Simulation summary

Q: What does PET-OMAD-S (machine-learned potential) give for In3As2Sb [I-4m2]?
A: The conventional cell volume is 363.5 Å³ and the number of formula units Z is 2.